DFT results

Q: What does r2SCAN + SOC give for kesterite-type copper zinc germanium sulfide?
A: The spin splitting of the valence band is 0.00 meV, the valence-band spin-splitting strength α_v is 0.05 eV Å and the conduction-band spin splitting is 0.00 meV.

Q: What does r2SCAN + SOC give for In2Ti6Si2O(PO4)12 (R-3)?
A: The spin splitting of the valence band is 0.00 meV, the valence-band spin-splitting strength α_v is 0.00 eV Å, the conduction-band spin splitting is 0.00 meV and the conduction band spin splitting parameter α_c is 0.00 eV Å.

Q: What does r2SCAN + SOC give for Ba2BiAlS5 (Cmc21)?
A: The spin splitting of the valence band is 3 meV, the conduction-band spin splitting is 39 meV and the conduction band spin splitting parameter α_c is 0.40 eV Å.

Task: estimate the r2SCAN + SOC result for Li4HP5O15 (P-1).
Answer: spin splitting of the valence band 0.00 meV, valence-band spin-splitting strength α_v 0.00 eV Å, conduction-band spin splitting 0.00 meV and conduction band spin splitting parameter α_c 0.00 eV Å

Q: What does r2SCAN + SOC give for AgY3Ca3Te8 (R-3m)?
A: The spin splitting of the valence band is 0.00 meV, the valence-band spin-splitting strength α_v is 0.00 eV Å, the conduction-band spin splitting is 0.00 meV and the conduction band spin splitting parameter α_c is 0.00 eV Å.

Q: What does r2SCAN + SOC give for CdBaOS (P6_3mc)?
A: The spin splitting of the valence band is 0.00 meV and the conduction-band spin splitting is 0.00 meV.

Q: What does r2SCAN + SOC give for AuSbO4 (Cc)?
A: The spin splitting of the valence band is 150 meV, the conduction-band spin splitting is 0.00 meV and the conduction band spin splitting parameter α_c is 0.15 eV Å.

Q: What does r2SCAN + SOC give for Na6(PO4)2·H2O (C2/c)?
A: The spin splitting of the valence band is 0.00 meV, the valence-band spin-splitting strength α_v is 0.00 eV Å, the conduction-band spin splitting is 0.00 meV and the conduction band spin splitting parameter α_c is 0.00 eV Å.

Q: What does r2SCAN + SOC give for CuK2CsO2 (Pnnm)?
A: The spin splitting of the valence band is 0.00 meV, the valence-band spin-splitting strength α_v is 0.00 eV Å, the conduction-band spin splitting is 0.00 meV and the conduction band spin splitting parameter α_c is 0.00 eV Å.

Task: estimate the r2SCAN + SOC result for C28H32NiP2S2 (P-1).
Answer: spin splitting of the valence band 0.00 meV, valence-band spin-splitting strength α_v 0.00 eV Å, conduction-band spin splitting 0.00 meV and conduction band spin splitting parameter α_c 0.00 eV Å

Task: estimate the r2SCAN + SOC result for V2AlTlO8 (C2/m).
Answer: spin splitting of the valence band 0.00 meV, valence-band spin-splitting strength α_v 0.00 eV Å, conduction-band spin splitting 0.00 meV and conduction band spin splitting parameter α_c 0.00 eV Å

Q: What does r2SCAN + SOC give for C4H5N5O2 (P2_1/c)?
A: The spin splitting of the valence band is 0.00 meV, the valence-band spin-splitting strength α_v is 0.00 eV Å, the conduction-band spin splitting is 0.00 meV and the conduction band spin splitting parameter α_c is 0.00 eV Å.

Q: What does r2SCAN + SOC give for AgAsO2 (C2)?
A: The spin splitting of the valence band is 2 meV and the conduction-band spin splitting is 34 meV.

Q: What does r2SCAN + SOC give for SrLi2PH (Cmcm)?
A: The spin splitting of the valence band is 0.00 meV, the valence-band spin-splitting strength α_v is 0.00 eV Å, the conduction-band spin splitting is 0.00 meV and the conduction band spin splitting parameter α_c is 0.00 eV Å.

Q: What does r2SCAN + SOC give for type-V clathrate silicon (P6_3/mmc)?
A: The spin splitting of the valence band is 0.00 meV, the valence-band spin-splitting strength α_v is 0.00 eV Å, the conduction-band spin splitting is 0.00 meV and the conduction band spin splitting parameter α_c is 0.00 eV Å.

Task: estimate the r2SCAN + SOC result for AlHg2TlCl4 (P1).
Answer: spin splitting of the valence band 0.00 meV, valence-band spin-splitting strength α_v 0.09 eV Å and conduction-band spin splitting 180 meV